tetragonal ScGaGe2 (I4/mmm)
functional: DFT-r2SCAN
unit cell volume (8 atoms): 141.2 Å³
volume per atom: 17.65 Å³

orthorhombic K2SiO3 (Cmce)
functional: DFT-r2SCAN
unit cell volume (Z = 8): 752.2 Å³
volume per atom: 15.67 Å³

Pd2Si (P-62m)
functional: DFT (LDA)
unit cell volume (Z = 3): 122.0 Å³

tetragonal ZrO2 (P42/nmc)
functional: SevenNet-0 (machine-learned potential)
unit cell volume (Z = 2): 70.51 Å³
volume per atom: 11.75 Å³

Sr2Rh2Ir3B4 (Fmmm)
functional: DFT-r2SCAN
unit cell volume: 630.5 Å³
number of atoms in the cell: 44

tetragonal TaCo5Ga4 (P4/mmm)
functional: DFT-r2SCAN
unit cell volume (Z = 1): 122.8 Å³
volume per atom: 12.28 Å³

Ti4S2Se3Te3 (P3m1)
functional: rVV10
unit cell volume: 291.3 Å³
number of formula units Z: 1

trigonal Sc2Mg3Pd4 (P-3m1)
functional: DFT-r2SCAN
unit cell volume: 155.9 Å³
number of atoms in the cell: 9
volume per atom: 17.32 Å³

cubic ZrZn2Ga (Fm-3m)
functional: HISS+SOC
unit cell volume (Z = 4): 267.5 Å³

delta′-NbN (P63/mmc)
functional: DFT-PBEsol
unit cell volume (Z = 2): 41.69 Å³

cubic KI (Fm-3m)
functional: revPBE+D3(BJ)
unit cell volume: 348.0 Å³
number of atoms in the cell: 8

RbPaNb2O8 (P-3m1)
functional: DFT-r2SCAN
unit cell volume: 245.9 Å³
number of atoms in the cell: 12
volume per atom: 20.49 Å³

Zr2MoN3 (P-3m1)
functional: DFT-PBEsol
unit cell volume: 66.67 Å³
number of formula units Z: 1
volume per atom: 11.11 Å³

tetragonal RhPtAl2 (P4/mmm)
functional: vdW-DF
unit cell volume: 58.99 Å³
number of atoms in the cell: 4

tetragonal Sc2Mn2Ge2C (I4/mmm)
functional: DFT-r2SCAN
unit cell volume: 219.4 Å³
number of formula units Z: 2

SrGeV2O8 (C2/m)
functional: DFT-r2SCAN
unit cell volume (24 atoms): 329.8 Å³

cubic Ti2VIr (Fm-3m)
functional: DFT-PBE
unit cell volume (Z = 4): 240.6 Å³
volume per atom: 15.04 Å³

ZrTiO2 (P321)
functional: DFT-HSE06
unit cell volume: 137.8 Å³
number of formula units Z: 3
volume per atom: 11.48 Å³

tetragonal Ti2AlSi (P4/mmm)
functional: DFT-HSE06
unit cell volume (Z = 1): 59.72 Å³

TaNbGe2 (P-6m2)
functional: DFT-r2SCAN
unit cell volume: 87.53 Å³
number of atoms in the cell: 4

ZnMoO4 (P2/c)
functional: r2SCAN+rVV10
unit cell volume: 129.2 Å³
number of formula units Z: 2

BaTa2O3(AsO4)2 (R32)
functional: DFT-r2SCAN
unit cell volume (hexagonal axes): 666.7 Å³
number of atoms in the cell: 48

orthorhombic ordered Ni2Ge0.5Si0.5 (Pmn21)
functional: DFT-PBEsol
unit cell volume (12 atoms): 132.6 Å³

orthorhombic Ag3I2Cl (Imm2)
functional: r2SCAN+rVV10
unit cell volume (Z = 2): 375.0 Å³